Calculated properties

Sc3Ir4P4 (Immm) / r²SCAN / energy above the ground-state hull 75 meV/atom / E$_{coh}$ 6.04 eV/atom / DOS at E$_F$ 0.32 per eV per atom / unenhanced Sommerfeld coefficient γ 8.4 mJ/(mol K²) / theoretical density 10.27 g cm⁻³ / formation energy with SOC -1.100 eV/atom
Ti3Pt (Pm-3n) / r²SCAN / energy above the ground-state hull 0.0 meV/atom / E$_{coh}$ 5.63 eV/atom / DOS at E$_F$ 0.71 per eV per atom / unenhanced Sommerfeld coefficient γ 6.72 mJ/(mol K²) / theoretical density 8.82 g cm⁻³ / formation energy with SOC -0.702 eV/atom
Mg4ZrRh5 (P4/mmm) / r²SCAN / energy above the ground-state hull 52 meV/atom / E$_{coh}$ 4.59 eV/atom / DOS at E$_F$ 0.39 per eV per atom / unenhanced Sommerfeld coefficient γ 9.1 mJ/(mol K²) / theoretical density 7.57 g cm⁻³
rhombohedral silver bismuth fluoride Ag$_4$BiF$_8$ (R$\bar{3}$m) / r²SCAN / energy above the ground-state hull 138 meV/atom / E$_{coh}$ 3.11 eV/atom / DOS at E$_F$ 0.44 per eV per atom / unenhanced Sommerfeld coefficient γ 13.5 mJ/(mol K²) / theoretical density 5.52 g cm⁻³ / formation energy with SOC -1.470 eV/atom
tetragonal Cu$_2$TeBr (P4mm) / r2SCAN+rVV10 / energy above the ground-state hull 19 meV/atom / E$_{coh}$ 3.26 eV/atom / DOS at E$_F$ 0.28 per eV per atom / unenhanced Sommerfeld coefficient γ 2.64 mJ/(mol K²) / theoretical density 6.07 g cm⁻³ / formation energy with SOC -0.198 eV/atom
Hf3TiSb2P2 (P3m1) / r²SCAN / energy above the ground-state hull 3 meV/atom / E$_{coh}$ 5.53 eV/atom / DOS at E$_F$ 0.25 per eV per atom / unenhanced Sommerfeld coefficient γ 4.80 mJ/(mol K²) / theoretical density 9.26 g cm⁻³ / formation energy with SOC -1.079 eV/atom
rhombohedral Nb-Fe-Pt compound Nb$_3$Fe$_8$Pt (R3m) / r²SCAN / energy above the ground-state hull 51 meV/atom / E$_{coh}$ 5.29 eV/atom / DOS at E$_F$ 0.93 per eV per atom / unenhanced Sommerfeld coefficient γ 26.4 mJ/(mol K²) / theoretical density 9.55 g cm⁻³ / formation energy with SOC -0.102 eV/atom
orthorhombic La-Pd-In compound La$_2$Pd$_2$In (Immm) / r²SCAN / energy above the ground-state hull 46 meV/atom / E$_{coh}$ 4.54 eV/atom / DOS at E$_F$ 0.70 per eV per atom / unenhanced Sommerfeld coefficient γ 8.25 mJ/(mol K²) / theoretical density 8.18 g cm⁻³
tetragonal Rb$_2$IrBrCl$_5$ (I4mm) / r2SCAN+rVV10 / energy above the ground-state hull 4 meV/atom / E$_{coh}$ 3.37 eV/atom / DOS at E$_F$ 0.66 per eV per atom / unenhanced Sommerfeld coefficient γ 13.95 mJ/(mol K²) / theoretical density 4.29 g cm⁻³ / formation energy with SOC -1.469 eV/atom
orthorhombic Cu-Au compound Cu$_4$Au$_3$ (Immm) / r²SCAN / energy above the ground-state hull 4 meV/atom / E$_{coh}$ 3.74 eV/atom / DOS at E$_F$ 0.28 per eV per atom / unenhanced Sommerfeld coefficient γ 4.55 mJ/(mol K²) / theoretical density 14.2 g cm⁻³ / formation energy with SOC -0.060 eV/atom
cubic barium silver iridium oxide Ba$_2$AgIrO$_6$ (Fm$\bar{3}$m) / r²SCAN / energy above the ground-state hull 40 meV/atom / E$_{coh}$ 4.77 eV/atom / DOS at E$_F$ 0.56 per eV per atom / unenhanced Sommerfeld coefficient γ 13.2 mJ/(mol K²) / theoretical density 7.73 g cm⁻³ / formation energy with SOC -1.666 eV/atom
hexagonal niobium disilicide (NbSi2) / r²SCAN / energy above the ground-state hull 0.0 meV/atom / E$_{coh}$ 5.79 eV/atom / DOS at E$_F$ 0.34 per eV per atom / unenhanced Sommerfeld coefficient γ 2.40 mJ/(mol K²) / theoretical density 5.67 g cm⁻³; vs lab value: Sommerfeld coefficient = 3.45 mJ/(mol K²) (low-temperature specific heat), density = 5.5 g/cm³ (hexagonal)
monoclinic yttrium palladium germanide YPdGe$_3$ (P2/m) / r²SCAN / energy above the ground-state hull 46 meV/atom / E$_{coh}$ 4.57 eV/atom / DOS at E$_F$ 0.26 per eV per atom / unenhanced Sommerfeld coefficient γ 3.05 mJ/(mol K²) / theoretical density 7.02 g cm⁻³
monoclinic Co-Ni-Ir compound Co$_3$Ni$_4$Ir$_2$ (C2/m) / r²SCAN / energy above the ground-state hull 28 meV/atom / E$_{coh}$ 5.22 eV/atom / DOS at E$_F$ 0.76 per eV per atom / unenhanced Sommerfeld coefficient γ 16.11 mJ/(mol K²) / theoretical density 12.62 g cm⁻³ / formation energy with SOC 0.003 eV/atom
orthorhombic La-Rh-Ag compound La$_6$RhAg$_5$ (Cmmm) / r²SCAN / energy above the ground-state hull 28 meV/atom / E$_{coh}$ 3.95 eV/atom / DOS at E$_F$ 0.89 per eV per atom / unenhanced Sommerfeld coefficient γ 25.1 mJ/(mol K²) / theoretical density 7.62 g cm⁻³
tetragonal ordered Cs$_{0.5}$Rb$_{0.5}$CdSb (P4mm) / r2SCAN+rVV10 / energy above the ground-state hull 4 meV/atom / E$_{coh}$ 2.16 eV/atom / DOS at E$_F$ 0.08 per eV per atom / unenhanced Sommerfeld coefficient γ 0.60 mJ/(mol K²) / theoretical density 5.44 g cm⁻³ / formation energy with SOC -0.518 eV/atom